Calculated properties

Formula	Space group	Method	Remark	Result
Ba2 In2 Se5	#61	vdW-DF-cx	-	volume of the unit cell (72 atoms) 2166 Å³; volume per atom 30.08 Å³
Cr1 N3 Nb1 W1	#156	optB88-vdW	not the ground state; doubtful	volume of the unit cell (6 atoms) 59.52 Å³
Fe1 O1	#15	HSE06	-	volume of the unit cell 82.00 Å³; number of formula units Z 4; volume per atom 10.25 Å³
Cu4 Pt1 Zn2	#71	PBEsol	-	volume of the unit cell (Z = 2) 174.2 Å³